Calculated properties

Task: estimate the r2SCAN result for ordered In0.5Al0.5P0.5As0.5 [#25].
Answer: theoretical density 4.247 g/cm3, average distance from each atom to its closest neighbor 2.482 Å, lattice parameter a 4.079 Å, unit cell dimension b 4.092 Å, unit cell dimension c 11.60 Å and average nearest-neighbor distance at the 4-coordinate Al site 2.426 Å